Calculated properties

Crystal & Space group & System & Method & Result \\
\hline
Zr5Si4 & P41212 & - & r2SCAN meta-GGA & vibrational free energy (50 K) 43 meV/atom; vibrational free energy (100 K) 41 meV/atom; vibrational free energy (200 K) 29 meV/atom; vibrational free energy (298 K) 7 meV/atom; vibrational free energy (600 K) -102 meV/atom; vibrational free energy (1000 K) -305 meV/atom \\
alpha-krypton(II) fluoride & - & at 6 GPa & HSE06+D3 & computed band gap 5.0 eV \\
triclinic Ba₂SmMoO₆ (barium samarium molybdenum oxide) & P1̄ & - & r2SCAN+U & field gradient Vzz (Ba) 4.09 ×10²¹ V/m²; field gradient's asymmetry (Ba) 0.70; quadrupole coupling size (Ba) 23.3 MHz; highest NQR line (Ba) 12.6 MHz; field gradient Vzz (Mo) 7.07 ×10²¹ V/m²; field gradient's asymmetry (Mo) 0.13 \\
C5H6N4O & P21/c & - & r2SCAN+rVV10 & distance to the next valence band 0.00 eV \\